Calculated properties

compound & symmetry & theory & remark & result \\
\hline
Ni$_{2}$Si$_{3}$ & P$\bar{3}$m1 & PET-OMAD-S (machine-learned potential) & - & cell volume 61.92 Å³; number of formula units Z 1 \\
Ba2Ag2ZnO2Se2 & I4/mmm & LDA & - & cell volume 338.8 Å³; number of formula units Z 2 \\
HfPdBi & P$\bar{6}$2m & PET-OMat-S (machine-learned potential) & - & unit cell volume (Z = 3) 191.4 Å³; volume per atom 21.26 Å³ \\
MgBr$_{2}$ & P$\bar{3}$m1 & B3LYP & it relaxed far from the starting structure & cell volume 140.9 Å³; number of formula units Z 1 \\
TaRh3 & P63/mmc & r2SCAN+SOC & - & unit cell volume (Z = 2) 115.4 Å³ \\
TiRuPd$_{2}$Si$_{5}$ & P3m1 & GGA-PBEsol & - & volume of the unit cell 141.4 Å³; number of atoms in the cell 9 \\
Rb$_{2}$GeClBr$_{3}$ & Immm & PET-OMat-S (machine-learned potential) & - & unit cell volume 514.2 Å³; number of formula units Z 2 \\
Ga$_{2}$AlSb$_{3}$ & Imm2 & PET-OMat-S (machine-learned potential) & - & cell volume (Z = 2) 361.1 Å³; volume per atom 30.09 Å³ \\
PbSn$_{2}$HgSe$_{4}$ & Cmmm & GGA-PBEsol & - & cell volume 414.5 Å³; number of atoms in the cell 16 \\
K$_{2}$Np$_{3}$TiO$_{12}$ & R$\bar{3}$m & r²SCAN & - & unit cell volume (hexagonal axes) 925.6 Å³; number of formula units Z 3 \\
EuCuTeF & P4/nmm & r²SCAN & - & cell volume V (Z = 2) 161.8 Å³ \\
Fe$_{6}$CoGe & R$\bar{3}$m & r²SCAN & - & unit cell volume (hexagonal axes) 283.7 Å³; number of formula units Z 3 \\
alpha-quartz GeO$_{2}$ & - & PET-OMat-S+D3(BJ) (machine-learned potential) & - & cell volume V 123.3 Å³; number of atoms in the cell 9; volume per atom 13.70 Å³ \\
B2 RhTi & Pm-3m & SevenNet-l3i5 (machine-learned potential) & - & cell volume (2 atoms) 30.19 Å³ \\
GdZnPO & R$\bar{3}$m & r2SCAN+rVV10 & - & unit cell volume (hexagonal axes) 399.6 Å³; number of atoms in the cell 24 \\
Mn$_{2}$Fe$_{2}$Pt$_{4}$Ni$_{5}$ & Cm & GGA-PBEsol & - & unit-cell volume 324.6 Å³; number of formula units Z 2 \\
Ni$_{2}$MnFe & P4/mmm & PET-OMat-S (machine-learned potential) & - & unit cell volume 46.58 Å³; number of atoms in the cell 4; volume per atom 11.64 Å³ \\
Cu2GaAlTe4 & I-4 & GGA-PBEsol & - & cell volume V 429.8 Å³; number of formula units Z 2 \\
ordered Sc$_{0.5}$In$_{0.5}$N & Pmn2$_{1}$ & PET-MAD-S 1.6 (machine-learned potential) & - & unit-cell volume (8 atoms) 120.7 Å³ \\
ZnGaAl & R$\bar{3}$m & GGA-PBEsol & - & cell volume (hexagonal axes, 18 atoms) 317.6 Å³; volume per atom 17.64 Å³ \\
CdTe & Pbca & r²SCAN & - & unit cell volume (Z = 8) 592.1 Å³ \\
TlGaTe2 & I4/mcm & revPBE & - & unit cell volume 548.5 Å³; number of formula units Z 4; volume per atom 34.28 Å³ \\
BeMg$_{4}$Te$_{5}$ & I$\bar{4}$ & GGA-PBEsol & - & volume of the conventional unit cell (Z = 2) 616.0 Å³; volume per atom 30.80 Å³ \\
Sc$_{4}$In$_{2}$GaN$_{7}$ & R3m & r2SCAN+D3(BJ)-ATM & - & volume of the unit cell (hexagonal axes) 477.4 Å³; number of formula units Z 3 \\
Li$_{5}$Mg$_{7}$Fe$_{4}$ & R3m & GGA-PBE & - & unit cell volume (hexagonal axes) 818.4 Å³; number of atoms in the cell 48; volume per atom 17.05 Å³ \\
RhCo2NiAl4 & P4/mmm & MACE-MPA-0 (machine-learned potential) & - & volume of the unit cell (8 atoms) 97.50 Å³; volume per atom 12.19 Å³ \\
SrY2IrO6 & P21/c & r²SCAN & - & unit-cell volume 275.0 Å³; number of atoms in the cell 20 \\
La4Ti9Si4O30 & C2/m & r2SCAN+U & - & unit cell volume (Z = 2) 1110 Å³ \\
C14H10 & P21 & rVV10 & - & unit cell volume 453.5 Å³; number of formula units Z 2; volume per atom 9.447 Å³ \\
SrPbCrNbO$_{6}$ & F$\bar{4}$3m & GGA-PBE & - & cell volume (40 atoms) 505.4 Å³; volume per atom 12.64 Å³ \\
Hf$_{12}$Re$_{3}$Os$_{6}$Ag$_{5}$ & Cmmm & r²SCAN & - & cell volume 915.2 Å³; number of atoms in the cell 52 \\
YBiO$_{4}$ & C2/c & r2SCAN+rVV10 & - & unit cell volume 310.8 Å³; number of formula units Z 4 \\